First-principles data

Compound, Symmetry, Method, Result
Ba2Pt6ZnB, R-3m, r²SCAN, E_hull 70 meV/atom; cohesive energy 5.25 eV/atom; density of states at the Fermi level 0.37 per eV per atom; bare electronic specific heat coefficient γ 8.7 mJ/(mol K²); crystallographic density Dx 12.97 g/cm^3; energy of formation including the spin-orbit interaction -0.630 eV/atom
Y3Cu2In4, C2/m, r²SCAN, E_hull 32 meV/atom; cohesive energy 3.81 eV/atom; density of states at the Fermi level 0.50 per eV per atom; bare electronic specific heat coefficient γ 10.62 mJ/(mol K²); crystallographic density Dx 6.86 g/cm^3
MnPt7Si2, I4/mmm, r²SCAN, E_hull 0.0 meV/atom; cohesive energy 5.91 eV/atom; density of states at the Fermi level 0.37 per eV per atom; bare electronic specific heat coefficient γ 8.8 mJ/(mol K²); crystallographic density Dx 16.03 g/cm^3; energy of formation including the spin-orbit interaction -0.646 eV/atom
USiAsO, Pmmn, r²SCAN, E_hull 300 meV/atom; cohesive energy 5.39 eV/atom; density of states at the Fermi level 0.30 per eV per atom; bare electronic specific heat coefficient γ 2.80 mJ/(mol K²); crystallographic density Dx 8.10 g/cm^3; energy of formation including the spin-orbit interaction -1.439 eV/atom
SrZn2Si2, P21/m, r²SCAN, E_hull 41 meV/atom; cohesive energy 3.13 eV/atom; density of states at the Fermi level 0.14 per eV per atom; bare electronic specific heat coefficient γ 1.65 mJ/(mol K²); crystallographic density Dx 4.78 g/cm^3
orthorhombic Sr₂RhPdAl₄, Amm2, r²SCAN, E_hull 13 meV/atom; cohesive energy 4.11 eV/atom; density of states at the Fermi level 0.44 per eV per atom; bare electronic specific heat coefficient γ 8.32 mJ/(mol K²); crystallographic density Dx 4.58 g/cm^3
In2Sn2Bi, I4/mmm, r²SCAN+rVV10, E_hull 117 meV/atom; cohesive energy 2.85 eV/atom; density of states at the Fermi level 0.46 per eV per atom; bare electronic specific heat coefficient γ 5.35 mJ/(mol K²); crystallographic density Dx 8.16 g/cm^3; energy of formation including the spin-orbit interaction 0.108 eV/atom
orthorhombic MgZn₂Ga, Cmcm, r²SCAN, E_hull 31 meV/atom; cohesive energy 1.97 eV/atom; density of states at the Fermi level 0.18 per eV per atom; bare electronic specific heat coefficient γ 1.68 mJ/(mol K²); crystallographic density Dx 5.57 g/cm^3
tetragonal YHfIn, P4/nmm, r²SCAN, E_hull 72 meV/atom; cohesive energy 4.64 eV/atom; density of states at the Fermi level 0.61 per eV per atom; bare electronic specific heat coefficient γ 4.29 mJ/(mol K²); crystallographic density Dx 8.05 g/cm^3; energy of formation including the spin-orbit interaction -0.345 eV/atom
hexagonal MgAgGa, P-62m, r²SCAN, E_hull 0.0 meV/atom; cohesive energy 2.63 eV/atom; density of states at the Fermi level 0.27 per eV per atom; bare electronic specific heat coefficient γ 1.89 mJ/(mol K²); crystallographic density Dx 6.32 g/cm^3
orthorhombic Rh₂GaAl, Pmma, r²SCAN, E_hull 0.0 meV/atom; cohesive energy 5.27 eV/atom; density of states at the Fermi level 0.27 per eV per atom; bare electronic specific heat coefficient γ 2.48 mJ/(mol K²); crystallographic density Dx 9.40 g/cm^3
orthorhombic La₅RuGa₂, Pbam, r²SCAN, E_hull 2 meV/atom; cohesive energy 4.44 eV/atom; density of states at the Fermi level 0.85 per eV per atom; bare electronic specific heat coefficient γ 16.08 mJ/(mol K²); crystallographic density Dx 6.60 g/cm^3
monoclinic Ca₂Pd₆Ge, C2/m, r²SCAN, E_hull 34 meV/atom; cohesive energy 4.29 eV/atom; density of states at the Fermi level 0.25 per eV per atom; bare electronic specific heat coefficient γ 5.31 mJ/(mol K²); crystallographic density Dx 8.11 g/cm^3
rhombohedral CaScAu₄Ga₂, R-3m, r²SCAN, E_hull 116 meV/atom; cohesive energy 3.77 eV/atom; density of states at the Fermi level 0.38 per eV per atom; bare electronic specific heat coefficient γ 7.12 mJ/(mol K²); crystallographic density Dx 10.96 g/cm^3; energy of formation including the spin-orbit interaction -0.600 eV/atom
monoclinic Ti₆CO₃N₂, C2/m, r²SCAN, E_hull 25 meV/atom; cohesive energy 6.70 eV/atom; density of states at the Fermi level 0.42 per eV per atom; bare electronic specific heat coefficient γ 11.9 mJ/(mol K²); crystallographic density Dx 5.31 g/cm^3
monoclinic CoMnSe₄, P2/m, r²SCAN+rVV10, E_hull 45 meV/atom; cohesive energy 3.69 eV/atom; density of states at the Fermi level 0.42 per eV per atom; bare electronic specific heat coefficient γ 5.94 mJ/(mol K²); crystallographic density Dx 6.18 g/cm^3